Within r2SCAN, Sr2Cu15Zn2 (R-3m, No. 166) is found to have a principal component of the electric field gradient at the strontium site of 2.93 ×10²¹ V/m², an asymmetry parameter of the electric field gradient at Sr of 0.00, a magnitude of CQ(Sr) of 21.6 MHz, a frequency of the uppermost Sr NQR line of 3.60 MHz, a principal component of the electric field gradient at the zinc site of 2.71 ×10²¹ V/m² and an asymmetry parameter of the electric field gradient at Zn of 0.00.
BaLa2PdO5 (P4/mbm) (at 300 K) was studied in r2SCAN, where its κph equals 2.6 W/m-K, its phonon thermal conductivity of the isotopically pure crystal equals 2.6 W/m-K, its lattice thermal conductivity κL for 100 nm grains equals 2.2 W/m-K, its phonon thermal diffusivity equals 1.1 mm²/s, its isochoric volumetric heat capacity equals 2.27 MJ/(m³ K) and its heat-capacity-weighted anharmonic phonon linewidth as a percentage of frequency equals 3.0.
Tb6Ni2Ga (110) (Immm, No. 71) (no spin) was studied in r2SCAN, where its work function equals 3.50 eV.
NbNiRuZn (F-43m, No. 216) was studied in r2SCAN, where its ⟨q_Bader⟩(Nb) equals 1.23 e, its ⟨q_Bader⟩(Ni) equals -0.42 e, its ⟨q_Bader⟩(Ru) equals -0.96 e and its ⟨q_Bader⟩(Zn) equals 0.15 e.
Within r2SCAN, GdHg3 (P6_3/mmc, No. 194) is found to have a logarithmic volume derivative of the magnetic moment of 0.05 and a bulk modulus B of 66.4 GPa.
Mg2MoO4 (P4122) (at 300 K) was studied in r²SCAN+U, where its frequency below which phonons contribute 50% of κL in 100 nm grains equals 94 1/cm and its frequency below which phonons contribute 90% of κL in 100 nm grains equals 225 1/cm.
BaSr2MgSi2O8 (11-20) (P-3m1, No. 164) (terminated by 2 O, with BaSr2MgSi2O4 beneath) was studied in r2SCAN, where its position of filled surface states above the valence band edge equals 0.54 eV, its E_CBM − ESS (lowest unoccupied surface state) equals 1.19 eV and its scalar surface stress ½ Tr f (positive if tensile) equals 0.6 N/m.
RhIn on InGaAs2(110) was studied in r2SCAN, where its interfacial energy σ equals 0.80 J m-2.
Within r2SCAN, SrAgF6 (R-3m) is found to have a magnon band width of 331 meV.
MnPt5Ga (P4/mmm) was studied in r2SCAN, where its Mn 3d PDOS per atom integrated over occupied states equals 5.5, its barycentre of the filled part of the Mn 3d band referenced to the Fermi energy equals -2.75 eV, its Pt 5d PDOS per atom integrated over occupied states equals 9.0, its barycentre of the filled part of the Pt 5d band referenced to the Fermi energy equals -3.10 eV, its Ga 4s PDOS per atom integrated over occupied states equals 1.2 and its barycentre of the filled part of the Ga 4s band referenced to the Fermi energy equals -7.26 eV.
Within r2SCAN, Sc2Fe3Si (R-3m, No. 166) is found to have a ⟨q_Bader⟩(Sc) of 1.45 e, a ⟨q_Bader⟩(Fe) of -0.64 e and a ⟨q_Bader⟩(Si) of -1.00 e.
AgAsS (Pnma) was studied in r2SCAN, where its bulk modulus B0 equals 53 GPa.